DFT results

the study of a defect (r2SCAN+rVV10, against HSE06's band edges) predicts that interstitial Li in Sn3GeTe4 in R3m has an interstitial's formation energy in mid-gap, from its element of -0.53 eV. PBEsol gives Cs2LiGaF6 in Fm-3m a density of 4.957 g/cm³, a mean distance to the nearest neighbour of 2.185 Å, a lattice constant a of 8.489 Å and a mean distance from the Cs site to its 12 nearest neighbours of 3.007 Å. r2SCAN with HSE06 band edges gives Sb on Sn's site in NaSn2(PO4)3 in R-3c (in the growth that favours it most) a formation energy with Fermi level at valence band top (charge +1) of -2.64 eV and a formation energy with Fermi level at valence band top (charge -1) of 4.19 eV. r2SCAN predicts that Ca2 Ga1 N1 Ru1 in P4/mmm has a volume of 19 Å³/atom. r2SCAN gives Hf4GaAlC2 in P-6m2 a calculated band gap of 0.0 eV. HSE06 predicts that Co1 N3 Sr1 in C2/m has an electronic permittivity of 5.79, a refractive index of 2.41, a birefringence of 1.320, a reflectance below the gap of 0.171 and an electronic polarisability of 12.2 Å³ per formula unit. r2SCAN+rVV10 gives C₁₆H₁₈O₄ in P-1 an energy above hull of 186 meV/atom, a cohesive energy of 4.89 eV/atom and a density of 1.54 g/cm³. r2SCAN predicts that Mg1 N1 Zr2 in R-3m has a bulk modulus of 98 GPa. r2SCAN with spin–orbit coupling gives Fe1 Ni1 Rh2 in P4/mmm a magnetic anisotropy constant of 1.35 MJ/m³, a magnetic anisotropy energy of 0.21 meV per magnetic atom, a magnetic anisotropy field of 2.7 T, a magnetic hardness parameter of 1.04, a bound on the energy product of 311 kJ/m³ and a spin magnetisation of 1.25 T. HSE06 predicts that Cs2AgPdO4 in Amm2 has a sizes of the largest moments within atomic spheres (Pd) of 0.43 μB and a sizes of the largest moments within atomic spheres (O) of 0.25 μB. PBEsol gives As1 Ca1 P1 Si1 in I2₁2₁2₁ a lowest optical phonon at the zone centre (negative if imaginary) of 59.46 cm⁻¹. r2SCAN+rVV10 with HSE06 band edges gives C40 NbGe₂(10-11) deposited on tetragonal ZrO₂(001) (remark: this method failed a lab check: a barrier's change between two metals on one substrate) an electron barrier of 1.49 eV and a hole barrier of 4.20 eV. r2SCAN predicts that YFe2Al in Pmma has a field gradient Vzz (Y) of 3.46 ×10²¹ V/m², a field gradient's asymmetry (Y) of 0.78, a field gradient Vzz (Al) of 1.38 ×10²¹ V/m², a field gradient's asymmetry (Al) of 0.10, a quadrupole coupling size (Al) of 4.89 MHz and a highest NQR line (Al) of 1.47 MHz. r2SCAN+rVV10 predicts that Ba4 Br2 I1 Sb1 in P2/m has a formation energy of -1.8 eV/atom. rVV10 predicts that TaHf2S2Se4 in P3m1 has a bulk modulus of 39 GPa. r2SCAN gives SrIr4Al2Si2 in P4/mmm a bulk modulus of 171 GPa. r2SCAN+SOC gives Cu3 In2 Pd4 in C2/m a density of states within about 0.4 eV of the Fermi level of 0.349 states/eV per atom. r2SCAN with HSE06's shift predicts that amorphous B62N14Si13H11 at 2.615 g/cm³ (remark: a learned potential made the glass; this method failed a lab check: refractive index) has a refractive index at 633 nm of 3.412. r2SCAN predicts that Pt2 Y3 Zn3 in P-62m has a colour CIELAB (L*) of 80, a colour CIELAB (a*) of 0.00, a colour CIELAB (b*) of 6 and a colour CIELAB (C*) of 6. r2SCAN gives Co1 Fe1 Ga2 Ir2 Ti2 in P-4m2 a volume of 13 Å³/atom. HSE06 gives F7 Sc1 Sn1 in P2₁ an electronic permittivity of 2.24, a refractive index of 1.50, a birefringence of 0.018, a reflectance below the gap of 0.040 and an electronic polarisability of 8.29 Å³ per formula unit. r2SCAN predicts that a zirconium–fluorine defect pair (Zr_Hf–Fᵢ) in monoclinic hafnium oxide in P2₁/c (remark: Zr_Hf–F_i can rearrange into a lower defect; F_i can rearrange into a lower defect) has a binding energy (positive if they attract) (Zr_Hf(0) + F_i(-1) → Zr_Hf–F_i(-1)) of 0.08 eV. r2SCAN+U predicts that InPuVCl6 in P-31c has an energy above hull of 39 meV/atom and a density of 3.72 g/cm³. r2SCAN gives Al1 Mg1 Sr1 in Pnma a quadrupole coupling size (Mg) of 2.23 MHz, a highest NQR line (Mg) of 0.660 MHz, a field gradient Vzz (Al) of 0.95 ×10²¹ V/m², a field gradient's asymmetry (Al) of 0.79, a quadrupole coupling size (Al) of 3.37 MHz and a highest NQR line (Al) of 0.924 MHz.